DFT results

Crystal & Space group & Case & Method & Remark & Result \\
\hline
tetragonal Ti3Cu2 & No. 139 & - & r2SCAN & - & electric field gradient Vzz at Cu -1.05 ×10²¹ V/m²; quadrupole asymmetry parameter for copper 0.00; magnitude of CQ(Cu) 5.57 MHz; frequency of the uppermost Cu NQR line 2.78 MHz \\
a-Hf0.8Ta0.2Ox & - & - & r2SCAN+rVV10 & a learned potential made the glass; this method failed its lab check; its conductivities tend to be low & thermal conductivity at 100 K from Allen-Feldman theory 0.387 W/(m·K); thermal conductivity at 150 K from Allen-Feldman theory 0.530 W/(m·K); thermal conductivity at 200 K from Allen-Feldman theory 0.641 W/(m·K); thermal conductivity at 250 K from Allen-Feldman theory 0.724 W/(m·K); thermal conductivity at 400 K from Allen-Feldman theory 0.863 W/(m·K); thermal conductivity at 500 K from Allen-Feldman theory 0.907 W/(m·K) \\
orthorhombic KErMo2O8 & No. 60 & - & r2SCAN & - & magnitude of CQ(Mo) 4.66 MHz; frequency of the uppermost Mo NQR line 1.35 MHz \\
orthorhombic SO2ClF & No. 29 & - & r2SCAN+rVV10 shifted to the HSE06 gap & - & lowest photon energy with direct absorption coefficient α_dir ≥ 1 μm⁻¹ 6.98 eV; calculated absorption onset relative to the band gap 0.23 eV; lowest photon energy with direct absorption coefficient α_dir ≥ 10 μm⁻¹ 7.57 eV; α_dir(589 nm) 0.00 per μm; photovoltaic efficiency limit of a 0.5 μm film from direct optical transitions 0.0 % \\
InSe(0001) [P63/mmc]/Y2SiO5(10-1) interface & - & - & r2SCAN+rVV10 & - & ideal work of separation (W_sep) 0.29 J m⁻²; smallest cross-interface atomic separation 3.02 Å; dipole potential step across the interface -0.48 eV \\
trigonal BaGeTeO6 & No. 149 & Ge antisite on the Te site (Ge_Te) & r2SCAN with HSE06 band edges & - & zero-phonon line for electron capture in charge state -1 2.60 eV; E_rel (e⁻ capture at q = -1) 1.78 eV; ⟨ħω⟩ (e⁻ capture, initial q = -1) 64 meV; lower bound on the HR factor for electron capture at charge -1 27.9; classical barrier for nonradiative electron capture in the -1 charge state 0.09 eV \\
orthorhombic Ba6Bi2Te3O18(011) surface & No. 71 & terminated by Ba over O and 2 O & r2SCAN & - & outward relaxation of surface Ba atoms relative to the slab center -0.30 Å \\
cubic AlPuO3 & No. 221 & - & HSE06 & - & calculated energy gap 2.6 eV \\
hexagonal YSi2(11-20)/HgF2(111) interface & - & - & r2SCAN+rVV10 & - & smallest cross-interface atomic separation 1.71 Å; dipole potential step across the interface -2.52 eV \\
hexagonal LaPt2B & No. 180 & - & r2SCAN & - & ΔHf -1.0 eV/atom \\
hexagonal Ca9Te2SeC9 & No. 189 & - & DD-RSH-CAM & - & median photon energy hν for optical transitions 6.398 eV \\
tetragonal Al2AsP & No. 115 & interstitial As (As_i), in the growth environment that most promotes this defect & r2SCAN with HSE06 band edges & further charges may be stable & formation energy E_f of the defect with charge +3 for a Fermi level at the top of the valence band 2.04 eV; formation energy E_f of the defect with charge +2 for a Fermi level at the top of the valence band 2.30 eV; formation energy E_f of the defect with charge +1 for a Fermi level at the top of the valence band 2.55 eV; formation energy E_f of the defect with charge 0 for a Fermi level at the top of the valence band 3.73 eV; formation energy E_f of the defect with charge -1 for a Fermi level at the top of the valence band 4.94 eV \\
trigonal NaBiMnF6 & No. 163 & - & r2SCAN+U & - & number of 2p electrons per fluorine atom in filled states 5.7; occupied F 2p band centre relative to the VBM -4.15 eV \\
monoclinic C2H5Cu2N5O5S & No. 14 & - & r2SCAN+rVV10 & - & calculated direct gap Eg^dir 1.41 eV \\
C10H10MnN8O6 & P-1 & - & r2SCAN+SOC & - & magnetic anisotropy constant K 0.0083 MJ/m³; E_MCA 0.018 meV per magnetic atom; spin magnetization 0.17 T \\
tetragonal HgZnCl2 & No. 140 & - & r2SCAN+rVV10 shifted to the HSE06 gap & - & refractive index extrapolated to infinite wavelength 2.44; clamped-ion dielectric permittivity ε(∞) 5.95; birefringence in the long-wavelength limit 1.496; birefringence at 589 nm 0.398; lowest photon energy with direct absorption coefficient α_dir ≥ 1 μm⁻¹ 1.37 eV; calculated absorption onset relative to the band gap 0.49 eV \\
orthorhombic RbNiThS3 & No. 63 & - & r2SCAN+rVV10 & - & magnetic ordering temperature in the mean-field approximation 29 K; Curie–Weiss temperature -23 K; energy width of the spin-wave spectrum 15 meV; highest magnon speed 9.3 km s⁻¹ \\
PbSe(100)/orthorhombic perovskite BaTiO3(100) heterojunction & - & - & r2SCAN+rVV10 with HSE06 band edges & - & valence band offset (film relative to the substrate) 2.75 eV \\
tetragonal CaNi2Si2 & No. 139 & Ni 2p3/2 core level & HSE06 & - & core-level binding energy referenced to the Fermi level 850.57 eV \\
Y6ZnSe5 & C2/m & (010) surface, 6.1 Å film & vdW-DF2 & doubtful: it includes the strain energy of another functional's geometry & surface formation energy 0.8 J m⁻² \\
rhombohedral NaAgPbCdCl6 & No. 146 & - & PBEsol & - & ΔHf -1.1 eV/atom \\
tetragonal FePd9Ag2 & No. 123 & - & r2SCAN+rVV10 & - & near-Fermi-level density of states (DOS, window half-width ≈ 0.4 eV) 0.810 states/eV per atom; spin polarization near EF -25.77 %; largest atomic spin magnetic moment 3.609 Bohr magnetons \\
tetragonal magnesium fluoride & - & interstitial Mg (Mg_i) & HSE06 & further charges may be stable & transition level (0/2+) above Ev 8.16 eV; transition level (0/2+) below Ec 1.31 eV \\
Ir2Pt6BeSi3 & R3m & (11-20) surface & r2SCAN & - & WF 5.2 eV \\